First-principles data

With DFT-r2SCAN, we obtain for Ti4CO (I41md, #109) a product of λ and the phonons' mean square energy in r2SCAN, with any correction for spin-orbit coupling of 428 meV² and a logarithmic mean energy of the phonons that couple in r2SCAN, with any correction for spin-orbit coupling of 32.0 meV.